Calculated properties

* double perovskite La2CoTiO6: r2SCAN+U E above hull 0.0 meV per atom, mass density 6.45 g/cm3